First-principles data

[HSE06 + spin-orbit coupling] Sr2ZnAsP (Cmc21): intrinsic a-axis conductivity per unit relaxation time (σa/τ) at T = 900 K = 0.00099 ×10¹⁸ per Ω m s, b-axis electrical conductivity per relaxation time σ/τ of the undoped material at 900 K = 0.00031 ×10¹⁸ per Ω m s, conductivity-to-relaxation-time ratio (undoped, c direction, 900 K) = 0.00049 ×10¹⁸ per Ω m s
[r²SCAN] VFe₂Pt (P4/mmm): V 3d PDOS at EF (states/eV/V atom) = 0.76, Fe 3d PDOS at EF (states/eV/Fe atom) = 0.63, Pt 5d PDOS at EF (states/eV/Pt atom) = 0.21
[r2SCAN with HSE06 band edges] ZnSnAsP (I2₁2₁2₁), O_As: ZPL energy for electron capture by the 0 charge state = 0.61 eV, structural relaxation energy after a defect of charge 0 captures an electron = 0.64 eV, average phonon energy for electron capture in charge state 0 = 16 meV, lower limit of the Huang-Rhys parameter for electron capture at q = 0 = 40.6, classical barrier for nonradiative electron capture in the 0 charge state = 0.00 eV
[r2SCAN with HSE06 band edges] Cu₂HfTe₂S (C2/m), N_Te, 4i site, fractional coordinates 0.07, 0, 0.79, growth regime where this defect forms most readily: defect formation energy at mid-gap = 1.65 eV
[r²SCAN] DyCr6Ge6 (Amm2): occupation n_5d per Dy atom = 2.3, normalized first moment of the occupied Dy 5d projected density of states about EF = -3.25 eV, occupation n_3d per Cr atom = 5.1, normalized first moment of the occupied Cr 3d projected density of states about EF = -2.39 eV, occupation n_4s per Ge atom = 1.4, normalized first moment of the occupied Ge 4s projected density of states about EF = -9.08 eV
[r²SCAN] YIr₄Zn₈ (I4/mmm): second-order elastic constant C11 = 269 GPa, second-order elastic constant C12 = 51.7 GPa, second-order elastic constant C13 = 96.0 GPa, second-order elastic constant C33 = 292 GPa, second-order elastic constant C44 = 74.1 GPa, second-order elastic constant C66 = 23.8 GPa
[r2SCAN+rVV10] chalcopyrite LiGaTe₂: hole effective mass mh* in the (001) plane = 0.67 m_0, hole effective mass along the c axis = 0.44 m_0
[r²SCAN] Pd₂ZnIn₂ (P3̄m1) (remark: metallic, and in good metals electrons carry most of the heat): ratio of bulk to shear moduli (K/G) = 2.74, longitudinal sound velocity vL = 4.27 km/s, transverse sound velocity = 2.12 km/s, vm = 2.37 km/s, TD = 268 K, glass limit of κ_lat = 0.68 W/(m K)
[r²SCAN] InS (Pnnm): volumetric mass density = 4.90 g cm⁻³, ΔE vs. competing phases = -38 meV atom⁻¹; vs measured: density 5.2 g/cm³ (orthorhombic, 298 K)
[r²SCAN] ScZnAl (Immm): average Bader charge of Sc = 1.43 e, average Bader charge of Zn = -1.30 e, average Bader charge of Al = -0.13 e
[LDA] CdSc₂O₄ (P4̄2m): harmonic average of the effective mass of holes over crystal directions = 1.739 m_0
[r2SCAN+rVV10] LaRhBr (R3̄m): electric field gradient Vzz at Br = -0.85 ×10²¹ V/m², asymmetry parameter η of the Br EFG tensor = 0.00, absolute value of the nuclear quadrupole coupling constant of bromine = 6.32 MHz, highest Br NQR frequency = 3.16 MHz
[HSE] La₃Te₂S (C2/m): theoretical band gap including spin-orbit coupling = 0.00 eV
[r2SCAN+rVV10] Ba₂SnS₅ (P2₁/c): theoretical SOC-corrected minimum direct gap = 2.33 eV
[r²SCAN] NiAu₂Zn₂ (C2/m): second-order elastic constant C46 = -10.6 GPa
[r²SCAN] La2O2(CN2) (P-3m1), (10-10) surface, ending in half a plane of CN2 over LaO: surface energy = 0.90 J/m²